DFT results

HSE06 hybrid DFT run on LiCrVO₄ in Imma, #74 finished: maximum local magnetic moment = 2.43 μ_B, magnetization = 0.00 T, lowest energy among non-FM spin configurations, referenced to FM = -8 meV per magnetic atom
r2SCAN+U run on TlCuF₆ in R3̄, #148 finished: maximum local magnetic moment = 1.23 μ_B, magnetization = 0.00 T, lowest energy among non-FM spin configurations, referenced to FM = -4 meV per magnetic atom
r2SCAN0 run on Mg₃₁CrO₃₂ in P4/mmm, #123 (remark: the magnetic order is undecided) finished: maximum local magnetic moment = 3.20 μ_B, magnetization = 0.08 T
r2SCAN meta-GGA run on YNbGe in P4/nmm, #129 finished: maximum local magnetic moment = 0.23 μ_B, magnetization = 0.13 T, absolute DOS spin polarization at EF = 42 %, lowest energy among non-FM spin configurations, referenced to FM = 7 meV per magnetic atom
r2SCAN meta-GGA run on FeCoB₂ in Pmn2₁, #31 finished: maximum local magnetic moment = 1.86 μ_B, magnetization = 0.49 T, absolute DOS spin polarization at EF = 58 %, lowest energy among non-FM spin configurations, referenced to FM = 8 meV per magnetic atom
r2SCAN+U run on manganese(II) metasilicate (MnSiO₃) in C2/c, #15 finished: maximum local magnetic moment = 4.24 μ_B, magnetization = 0.00 T, lowest energy among non-FM spin configurations, referenced to FM = -13 meV per magnetic atom
r2SCAN+rVV10 run on AgMoPO₄F₂ in P1̄, #2 (remark: the magnetic order is undecided) finished: maximum local magnetic moment = 0.63 μ_B, magnetization = 0.00 T, absolute DOS spin polarization at EF = 0.00 %, lowest energy among non-FM spin configurations, referenced to FM = -1 meV per magnetic atom
r2SCAN meta-GGA run on ScCo₁₆Si₁₅ in R3, #146 finished: maximum local magnetic moment = 0.72 μ_B, magnetization = 0.03 T, absolute DOS spin polarization at EF = 21 %, lowest energy among non-FM spin configurations, referenced to FM = 19 meV per magnetic atom